BiPtO3 (P1); a learned potential, on a structure that the potential relaxed and DFT didn't; MLIP-relaxed volume (no DFT relaxation) 13.29 Å³ per atom; formation energy from a machine-learning potential on its own relaxed structure without DFT relaxation -0.805 eV per atom; MLP-predicted formation energy with respect to competing phases for a structure relaxed by the MLP only, without DFT 104 meV per atom